Simulation summary

r2SCAN+U gives magnesium manganese tungsten oxide (Mg2MnWO6) [#146] a vibrational Helmholtz free energy at 50 K of 70 meV atom⁻¹, a vibrational Helmholtz free energy at 100 K of 69 meV atom⁻¹, a vibrational Helmholtz free energy at 200 K of 61 meV atom⁻¹, a vibrational Helmholtz free energy at 298 K of 47 meV atom⁻¹, a vibrational Helmholtz free energy at 600 K of -33 meV atom⁻¹ and a vibrational Helmholtz free energy at 1000 K of -194 meV atom⁻¹.
r2SCAN+rVV10 predicts that Pb2Se5 [P1] has a vibrational Helmholtz free energy at 50 K of 16 meV atom⁻¹, a vibrational Helmholtz free energy at 200 K of -26 meV atom⁻¹, a vibrational Helmholtz free energy at 298 K of -70 meV atom⁻¹, a vibrational Helmholtz free energy at 600 K of -252 meV atom⁻¹ and a vibrational Helmholtz free energy at 1000 K of -552 meV atom⁻¹.
r²SCAN predicts that cerium hafnium oxide (CeHf7O16) [#2] has a vibrational Helmholtz free energy at 50 K of 66 meV atom⁻¹, a vibrational Helmholtz free energy at 100 K of 64 meV atom⁻¹, a vibrational Helmholtz free energy at 200 K of 55 meV atom⁻¹, a vibrational Helmholtz free energy at 298 K of 39 meV atom⁻¹, a vibrational Helmholtz free energy at 600 K of -48 meV atom⁻¹ and a vibrational Helmholtz free energy at 1000 K of -218 meV atom⁻¹.
r²SCAN predicts that Ba3ZnNb2O9 (barium zinc niobate) [#164] has a vibrational Helmholtz free energy at 50 K of 55 meV atom⁻¹, a vibrational Helmholtz free energy at 100 K of 53 meV atom⁻¹, a vibrational Helmholtz free energy at 200 K of 40 meV atom⁻¹, a vibrational Helmholtz free energy at 298 K of 20 meV atom⁻¹, a vibrational Helmholtz free energy at 600 K of -82 meV atom⁻¹ and a vibrational Helmholtz free energy at 1000 K of -274 meV atom⁻¹.